Simulation summary

Q: What does r2SCAN give for cubic Hf<sub>3</sub>AuC in Pm-3m?
A: The mean Bader charge (Hf) is 1.63 e, the mean Bader charge (Au) is -2.45 e and the mean Bader charge (C) is -2.43 e.

Q: What does r2SCAN give for orthorhombic TiV<sub>6</sub>Ga in Amm2?
A: The mean Bader charge (Ti) is 0.87 e, the mean Bader charge (V) is 0.05 e and the mean Bader charge (Ga) is -1.16 e.

Q: What does r2SCAN give for Li3Ir2Ga3 in R3m?
A: The mean Bader charge (Li) is 0.85 e, the mean Bader charge (Ir) is -1.68 e and the mean Bader charge (Ga) is 0.27 e.

Q: What does r2SCAN give for tetragonal Sr<sub>2</sub>MgIn<sub>4</sub>Ga<sub>3</sub> in P-4m2?
A: The mean Bader charge (Sr) is 1.39 e, the mean Bader charge (Mg) is 1.41 e, the mean Bader charge (In) is -0.63 e and the mean Bader charge (Ga) is -0.55 e.

Q: What does r2SCAN+rVV10 give for Cs4SrSn3Te9 in R3?
A: The mean Bader charge (Cs) is 0.78 e, the mean Bader charge (Sr) is 1.49 e, the mean Bader charge (Sn) is 0.78 e and the mean Bader charge (Te) is -0.77 e.

Q: What does r2SCAN give for tetragonal HfTaSb in I4/mmm?
A: The mean Bader charge (Hf) is 1.27 e, the mean Bader charge (Ta) is 0.24 e and the mean Bader charge (Sb) is -1.51 e.

Task: estimate the r2SCAN result for Y2MgS4 in Cmc21.
Answer: mean Bader charge (Y) 2.04 e, mean Bader charge (Mg) 1.71 e and mean Bader charge (S) -1.45 e

Task: estimate the r2SCAN result for orthorhombic HfTaGe in Pnma.
Answer: mean Bader charge (Hf) 1.37 e, mean Bader charge (Ta) 0.25 e and mean Bader charge (Ge) -1.63 e

Q: What does r2SCAN+U give for triclinic Mn<sub>7</sub>F<sub>18</sub> in P-1?
A: The mean Bader charge (Mn) is 1.90 e and the mean Bader charge (F) is -0.74 e.

Q: What does r2SCAN+rVV10 give for monoclinic K<sub>2</sub>NdP<sub>2</sub>S<sub>7</sub> in P2<sub>1</sub>/c?
A: The mean Bader charge (K) is 0.85 e, the mean Bader charge (Nd) is 1.98 e, the mean Bader charge (P) is 1.52 e and the mean Bader charge (S) is -0.96 e.

Q: What does r2SCAN+U give for monoclinic vanadium oxydifluoride in Cc?
A: The mean Bader charge (V) is 2.28 e, the mean Bader charge (O) is -0.86 e and the mean Bader charge (F) is -0.71 e.

Q: What does r2SCAN give for orthorhombic SrAgSi<sub>2</sub> in Cmcm?
A: The mean Bader charge (Sr) is 1.37 e, the mean Bader charge (Ag) is -0.34 e and the mean Bader charge (Si) is -0.52 e.

Q: What does r2SCAN give for hexagonal Hf<sub>5</sub>Ge<sub>3</sub>P in P6<sub>3</sub>/mcm?
A: The mean Bader charge (Hf) is 1.31 e, the mean Bader charge (Ge) is -1.66 e and the mean Bader charge (P) is -1.56 e.

Q: What does r2SCAN give for Tl3B3S10 in P-1?
A: The mean Bader charge (Tl) is 0.67 e, the mean Bader charge (B) is 1.64 e and the mean Bader charge (S) is -0.69 e.

Q: What does r2SCAN give for CaIrAl6 in P4/mmm?
A: The mean Bader charge (Ca) is 1.35 e.

Task: estimate the r2SCAN+rVV10 result for monoclinic Na<sub>2</sub>SbAsTe<sub>4</sub> in P2/m.
Answer: mean Bader charge (Na) 0.84 e, mean Bader charge (Sb) 0.72 e, mean Bader charge (As) 0.35 e and mean Bader charge (Te) -0.69 e

Task: estimate the r2SCAN+rVV10 result for triclinic MgGaAlTe<sub>3</sub>Se in P1.
Answer: mean Bader charge (Mg) 1.61 e, mean Bader charge (Ga) 0.80 e, mean Bader charge (Al) 2.05 e, mean Bader charge (Te) -1.07 e and mean Bader charge (Se) -1.26 e

Q: What does r2SCAN+rVV10 give for monoclinic Y<sub>6</sub>Si<sub>2</sub>BiSe<sub>3</sub> in C2/m?
A: The mean Bader charge (Y) is 1.74 e, the mean Bader charge (Si) is -2.13 e, the mean Bader charge (Bi) is -1.68 e and the mean Bader charge (Se) is -1.50 e.

Q: What does r2SCAN give for monoclinic K<sub>2</sub>Tl<sub>3</sub>NpO<sub>6</sub> in C2/m?
A: The mean Bader charge (K) is 0.84 e, the mean Bader charge (Tl) is 0.68 e, the mean Bader charge (Np) is 2.85 e and the mean Bader charge (O) is -1.10 e.

Q: What does r2SCAN give for Ru2CrGa in Fm-3m?
A: The mean Bader charge (Ru) is -0.66 e, the mean Bader charge (Cr) is 0.92 e and the mean Bader charge (Ga) is 0.41 e.

Task: estimate the r2SCAN+rVV10 result for orthorhombic Au<sub>2</sub>BiSb in Pmmn.
Answer: mean Bader charge (Au) -0.50 e, mean Bader charge (Bi) 0.52 e and mean Bader charge (Sb) 0.48 e

Task: estimate the r2SCAN+U result for brannerite UTi<sub>2</sub>O<sub>6</sub>.
Answer: mean Bader charge (U) 2.69 e, mean Bader charge (Ti) 2.39 e and mean Bader charge (O) -1.25 e

Q: What does r2SCAN give for VMnRuPt in Pmmm?
A: The mean Bader charge (V) is 1.17 e, the mean Bader charge (Mn) is 0.75 e, the mean Bader charge (Ru) is -0.61 e and the mean Bader charge (Pt) is -1.31 e.

Task: estimate the r2SCAN result for Y5Ge3S in P63/mcm.
Answer: mean Bader charge (Y) 1.60 e, mean Bader charge (Ge) -2.16 e and mean Bader charge (S) -1.53 e

Q: What does r2SCAN+U give for orthorhombic Cs<sub>2</sub>Fe<sub>2</sub>P<sub>3</sub>O<sub>8</sub>F<sub>7</sub> in Aea2?
A: The mean Bader charge (Cs) is 0.94 e, the mean Bader charge (Fe) is 2.11 e, the mean Bader charge (P) is 3.91 e, the mean Bader charge (O) is -1.52 e and the mean Bader charge (F) is -0.81 e.

Task: estimate the r2SCAN result for tetragonal La<sub>2</sub>Ni<sub>3</sub>AlGe<sub>4</sub> in P-4m2.
Answer: mean Bader charge (La) 1.50 e, mean Bader charge (Ni) -0.46 e, mean Bader charge (Al) 1.61 e and mean Bader charge (Ge) -0.81 e

Q: What does r2SCAN+rVV10 give for orthorhombic GaAlSe<sub>3</sub> in Cmc2<sub>1</sub>?
A: The mean Bader charge (Ga) is 1.07 e, the mean Bader charge (Al) is 2.21 e and the mean Bader charge (Se) is -1.10 e.

Q: What does r2SCAN give for rhombohedral Sc<sub>7</sub>NCl<sub>12</sub> in R-3?
A: The mean Bader charge (Sc) is 1.66 e, the mean Bader charge (N) is -2.28 e and the mean Bader charge (Cl) is -0.78 e.

Q: What does r2SCAN+rVV10 give for triclinic C<sub>12</sub>H<sub>12</sub>Fe<sub>2</sub>O<sub>8</sub>S<sub>2</sub> in P-1?
A: The mean Bader charge (Fe) is 0.79 e, the mean Bader charge (H) is 0.05 e, the mean Bader charge (C) is 0.65 e, the mean Bader charge (O) is -1.18 e and the mean Bader charge (S) is -0.28 e.

Task: estimate the r2SCAN+rVV10 result for Ba2MgHfSe5 in Cmc21.
Answer: mean Bader charge (Ba) 1.45 e, mean Bader charge (Mg) 1.64 e, mean Bader charge (Hf) 2.12 e and mean Bader charge (Se) -1.33 e

Task: estimate the r2SCAN+rVV10 result for rhombohedral TlInAl<sub>2</sub>Cl<sub>8</sub> in R-3.
Answer: mean Bader charge (Tl) 0.81 e, mean Bader charge (In) 0.86 e, mean Bader charge (Al) 2.46 e and mean Bader charge (Cl) -0.82 e

Task: estimate the r2SCAN result for rhombohedral MnZr<sub>2</sub>TiS<sub>6</sub> in R3.
Answer: mean Bader charge (Mn) 1.26 e, mean Bader charge (Zr) 2.14 e, mean Bader charge (Ti) 1.65 e and mean Bader charge (S) -1.20 e